| formula | space group | theory | G_VRH [GPa] | VRH Young's modulus [GPa] | stiffness matrix element C11 [GPa] | stiffness matrix element C12 [GPa] | stiffness matrix element C13 [GPa] | stiffness matrix element C33 [GPa] |
|---|---|---|---|---|---|---|---|---|
| InBiS2 | R-3m | DFT (PBEsol) | 22.64 | 57.50 | 85.18 | 27.58 | 32.97 | 40.93 |